HfTaV4 in F-43m by HSE -> unit-cell volume 367.7 Å³, number of atoms in the cell 24
2H-CuGaO2 by GGA-PBE -> unit-cell volume 92.49 Å³, number of atoms in the cell 8
BiIn4Se3 in I4/mmm by r²SCAN+rVV10 -> unit-cell volume 417.9 Å³, number of formula units Z 2, volume per atom 26.12 Å³
B3CoMn in Cmcm by r²SCAN -> unit-cell volume 155.6 Å³, number of formula units Z 4
CaNiIn4 in Cmcm by GGA-PBE -> unit-cell volume 554.2 Å³, number of formula units Z 4
AlHg2NaS4 in I-42m by GGA-PBEsol -> unit-cell volume 382.7 Å³, number of formula units Z 2
Ag2LaPt2 in Fmmm by optPBE-vdW -> unit-cell volume (Z = 4) 430.3 Å³, volume per atom 21.52 Å³
SrSnCl6 in Fm-3m by SevenNet-0 (machine-learned potential) -> unit-cell volume (32 atoms) 1249 Å³
Co2GeMoSi2Ti3 in Imm2 by MACE-MPA-0 (machine-learned potential) -> unit-cell volume (36 atoms) 499.5 Å³
Ca2F7In in P21/c by r²SCAN -> unit-cell volume 495.2 Å³, number of atoms in the cell 40
Cd3PbSe2Te2 in Amm2 by HSE -> unit-cell volume (Z = 2) 524.1 Å³, volume per atom 32.76 Å³
TiO2 in P6222 by PET-MAD-S 1.6 (machine-learned potential) -> unit-cell volume (Z = 3) 177.7 Å³